compound	space group	case	functional	remark	result
RuIr3Pt2Ni2Si8	Cm	-	N12	-	density of states within about 0.4 eV of the Fermi level 0.322 states/eV per atom; energy of mixing from Ir2PtNiSi4 and Ru2PtNiSi4 in the Amm2 structure -5.476 meV/atom
tetragonal SrMgPdSi₂	I4̄m2, tetragonal	v(Pd)⁰ defect, 25-atom cell	hybrid DFT (HSE06)	-	density of states within about 0.4 eV of the Fermi level 0.259 states/eV per atom
PuIn3	P4/mmm	-	DFT (r2SCAN)	not the ground state	density of states within about 0.4 eV of the Fermi level 0.941 states/eV per atom; largest spin moment on one atom 5.243 μB
La2Ag3AuSi4	C222	-	DFT (PBEsol)	-	density of states within about 0.4 eV of the Fermi level 0.257 states/eV per atom; shear modulus (Hill average) 62.13 GPa; Young's modulus (Hill average) 157.1 GPa; highest zone-centre vibration of the computed cell 427.6 cm⁻¹; energy of mixing from LaAg2Si2 and LaAu2Si2 in the I4/mmm structure -6.090 meV/atom; Poisson's ratio (Hill average) 0.264
full-Heusler MnCo₂Si	-	Cd(Mn) defect, 25% Cd	DFT (PBEsol)	-	density of states within about 0.4 eV of the Fermi level 0.458 states/eV per atom; spin polarisation near the Fermi level 48.27 %; net spin moment of the cell 15 μB; largest spin moment on one atom 2.775 μB
tetragonal Sc₄RuAg	P4/mmm, tetragonal	Os(Ru) defect, 1 in 4	DFT (PBEsol)	-	density of states within about 0.4 eV of the Fermi level 1.215 states/eV per atom
tetragonal LaPdZnGe₂	I4̄m2, tetragonal	Ga(Zn) defect, 1 in 5	optPBE-vdW	-	density of states within about 0.4 eV of the Fermi level 0.284 states/eV per atom
PtPd3Al3Ge	R3	-	mBEEF	-	density of states within about 0.4 eV of the Fermi level 0.257 states/eV per atom
tetragonal Ir₂RhCo₄Ni	P4/mmm, tetragonal	-	DFT (r2SCAN)	-	density of states within about 0.4 eV of the Fermi level 0.929 states/eV per atom; spin polarisation near the Fermi level -47.93 %; largest spin moment on one atom 2.167 μB
Ir<sub>2</sub>Si	Pnma	Bi on the Ir site (site 1 of 2), 1 in 16	DFT (PBEsol)	-	density of states within about 0.4 eV of the Fermi level 0.519 states/eV per atom
Fe2Ga2O5	P-3m1	spins ferromagnetic	r2SCAN-L	-	density of states within about 0.4 eV of the Fermi level 0.333 states/eV per atom; spin polarisation near the Fermi level -89.15 %; largest spin moment on one atom 3.659 μB
orthorhombic InGa₃P₂Bi₂	Amm2, orthorhombic	-	r2SCAN+D4	-	density of states within about 0.4 eV of the Fermi level 0.083 states/eV per atom
rhombohedral Nb₂Ti₃C₅	R3̄m, rhombohedral	v(C)⁰ defect (site 3 of 3), 40-atom cell	hybrid DFT (HSE06)	-	density of states within about 0.4 eV of the Fermi level 0.234 states/eV per atom
orthorhombic CaPdSn₂	Cmcm, orthorhombic	-	DFT (PBEsol)	-	density of states within about 0.4 eV of the Fermi level 0.356 states/eV per atom
Sr2FePbO6	P21/c	neutral H interstitial, 40-atom cell	DFT-LDA	not the ground state	density of states within about 0.4 eV of the Fermi level 0.345 states/eV per atom; spin polarisation near the Fermi level -37.95 %; net spin moment of the cell 14.13 μB; largest spin moment on one atom 3.012 μB
trigonal Y₂CuAl₃	P3m1, trigonal	Zn(Cu) defect, 1 in 4	DFT (r2SCAN)	-	density of states within about 0.4 eV of the Fermi level 0.386 states/eV per atom